DFT results

r2SCAN+D3(BJ)-ATM predicts that ilmenite-type SnZnO$_3$ (R$\bar{3}$) has a cell volume (hexagonal axes, Z = 6) of 339.7 Å³.